Task: estimate the r2SCAN meta-GGA result for ordered Cu₃Ta₀.₅Nb₀.₅S₄ (P4̄m2, #115) (remark: signs depend on the cell's orientation).
Answer: e15 -0.10 C/m² and e31 -0.10 C/m²

Q: What does r2SCAN+U and HSE06 give for Mn₉Zn₃O₁₆ (P4̄m2, #115) (remark: signs depend on the cell's orientation)?
A: The e15 is 0.08 C/m² and the e31 is 0.05 C/m².